Calculations on F7KSc2 in Cmmm with DFT-r2SCAN yield a mean electron effective mass of 2.70 m_e.

With rMS-RPBEl, we obtain for Rb2HgTe in Fm-3m a mean electron effective mass of 0.44 m_e.

With DFT-r2SCAN, we obtain for ordered Na0.625Li0.375Cl in R-3m a mean electron effective mass of 0.44 m_e.

With DFT-r2SCAN, we obtain for Mg2V2O7 in C2/m a mean electron effective mass of 3.10 m_e.

With DFT-r2SCAN, we obtain for ordered Mg0.4Zn0.6S0.2Te0.8 in R3m a mean electron effective mass of 0.16 m_e.

With MVS, we obtain for CdKLiO2 in P3m1 a mean electron effective mass of 0.38 m_e.

Calculations on Br2CEuN2Sr in Cm with DFT-r2SCAN yield a mean electron effective mass of 0.51 m_e.

Calculations on AmFr2O4 in I4/mmm with DFT-r2SCAN yield a mean electron effective mass of 4.20 m_e.